Calculated properties

Formula & Space group & Method & Wire-grid extinction ratio at 248 nm [dB] & Wire-grid transmittance at 248 nm [%] \\
\hline
hexagonal Sc$_{7}$P$_{3}$ & P6$_{3}$mc & Meep, on r2SCAN & 29.6 & 45 \\
cubic TiSn$_{6}$O$_{8}$ & F-43m & Meep, on r2SCAN with the gap of HSE06 & 24.5 & 49 \\
tetragonal La$_{5}$Sb$_{4}$S & I4/m & Meep, on r2SCAN+rVV10 & 33.5 & 44 \\